DFT results

Crystal; Symmetry; Method; Unit cell volume [Å³]; Number of atoms in the cell
TiMnIr2; Fm-3m; DFT (r2SCAN); 231.7; 16
Mg3ZnCd2S3Se3; Cm, #8; DFT (PBEsol); 593.3; 24